Computed values

At the r²SCAN level, tetragonal YRh2Sn (No. 139) shows a volume of the conventional unit cell of 144.0 Å³, a number of formula units Z of 2 and a volume per atom of 18.00 Å³. According to PET-OMat-S (machine-learned potential), WNb3Mo2C3 (P3m1) has a volume of the conventional unit cell (Z = 1) of 120.7 Å³ and a volume per atom of 13.41 Å³. According to r²SCAN, PtAlSn (F-43m) has a volume of the conventional unit cell (Z = 4) of 234.6 Å³. According to LDA, tetragonal B2AsN (No. 115) has a volume of the conventional unit cell of 37.07 Å³ and a number of atoms in the cell of 4. According to r²SCAN, tetragonal Cu3GaTe4 (No. 121) has a volume of the conventional unit cell (16 atoms) of 416.7 Å³ and a volume per atom of 26.05 Å³. At the GGA-PBEsol level, monoclinic InGaAsP (No. 8) shows a volume of the conventional unit cell of 384.4 Å³ and a number of atoms in the cell of 16. According to rev-vdW-DF2, monoclinic GeBrCl (No. 12) has a volume of the conventional unit cell of 340.4 Å³, a number of formula units Z of 4 and a volume per atom of 28.37 Å³. At the GGA-PBEsol level, NiAgCuAl (F-43m) shows a volume of the conventional unit cell (16 atoms) of 209.2 Å³ and a volume per atom of 13.08 Å³. According to GGA-PBEsol, monoclinic Bi5Re2O12 (No. 12) has a volume of the conventional unit cell of 546.1 Å³ and a number of atoms in the cell of 38. At the LDA level, Zr2TaSi2 (P4/mbm) shows a volume of the conventional unit cell (Z = 2) of 168.5 Å³. According to MS2, cubic ScPtSn (No. 216) has a volume of the conventional unit cell (12 atoms) of 256.7 Å³ and a volume per atom of 21.39 Å³. According to GGA-PBE, tetragonal CoIrSi4 (No. 123) has a volume of the conventional unit cell (6 atoms) of 84.98 Å³. At the r²SCAN level, hexagonal Ta2Fe3Ni (No. 194) shows a volume of the conventional unit cell (Z = 2) of 157.2 Å³. At the rev-vdW-DF2 level, cubic FeMn (No. 221) shows a volume of the conventional unit cell (Z = 1) of 21.65 Å³. According to r2SCAN+rVV10, orthorhombic Sc2InTe4 (No. 63) has a volume of the conventional unit cell of 819.8 Å³ and a number of formula units Z of 4. At the SevenNet-0+D3(BJ) (machine-learned potential) level, BaCaHf2O6 (I-42m) shows a volume of the conventional unit cell of 274.3 Å³ and a number of atoms in the cell of 20. According to EAM (force field), monoclinic Ni3Pt5Pd6Al2 (No. 5) has a volume of the conventional unit cell (Z = 2) of 452.6 Å³. According to PET-OMat-S (machine-learned potential), monoclinic Zr4CoPdP2 (No. 6) has a volume of the conventional unit cell (Z = 1) of 139.9 Å³. At the LDA level, hexagonal BN (boron nitride) (No. 187) shows a volume of the conventional unit cell (Z = 2) of 34.00 Å³ and a volume per atom of 8.499 Å³. According to GGA-PBEsol, trigonal BaBi2O6 (No. 162) has a volume of the conventional unit cell (9 atoms) of 156.0 Å³ and a volume per atom of 17.33 Å³. According to GGA-PBEsol, Hg6S5Se (P3m1) has a volume of the conventional unit cell of 311.2 Å³ and a number of atoms in the cell of 12. At the r2SCAN+U level, orthorhombic LiNiCrO4 (No. 74) shows a volume of the conventional unit cell of 269.9 Å³ and a number of formula units Z of 4. At the GGA-PBE level, WAs (I41md) shows a volume of the conventional unit cell of 132.3 Å³, a number of formula units Z of 4 and a volume per atom of 16.53 Å³. According to MACE-MPA-0 (machine-learned potential), orthorhombic Ge2SiN4 (No. 74) has a volume of the conventional unit cell (28 atoms) of 267.0 Å³.